Simulation summary

compound; space group; case; functional; remark; result
CsKCaCl4; I4mm; -; r2SCAN+rVV10; -; E_form -2.52 eV atom⁻¹
Sr5Ag2O8; Immm; temperature: 300; DFT (r2SCAN); -; κph ∥ c (300 K, BTE, r2SCAN) 1.82 W/(m·K)
BaAl4S7; Pmn2_1; hole trapped by its own lattice distortion; DFT (r2SCAN); -; "stabilisation energy of the self-trapped state 0.49 eV; height of the level above the top of the valence band 1.19 eV; lattice distortion energy 0.70 eV; hopping energy barrier E_hop 0.21 eV"
non-crystalline La0.58Hf0.42O1.71; -; -; DFT (r2SCAN); a learned potential made the glass; static dielectric constant ε0 22.3
GdHAt2; P6_3/mmc; -; hybrid DFT (HSE06); -; "calculated minimum direct band gap 3.39 eV; calculated band gap including spin-orbit coupling 2.45 eV"
MgSe; P6_3/mmc; (10-12) slab; r2SCAN+rVV10; -; γ_surf 0.82 J/m²
La9Rh4Ir2; P-3c1; -; DFT (r2SCAN); -; "partial DOS of La 5d states at EF per eV and La atom 0.48; partial DOS of La 4f states at EF per eV and La atom 0.052; partial DOS of Rh 4d states at EF per eV and Rh atom 0.13; partial DOS of Ir 5d states at EF per eV and Ir atom 0.12"
Sr2Ir4AlSi3; P-4m2; -; DFT (r2SCAN); -; "reflectivity for light of wavelength 450 nm 48 %; reflectivity for light of wavelength 550 nm 48 %; reflectivity for light of wavelength 633 nm 54 %; reflectivity for light of wavelength 650 nm 54 %"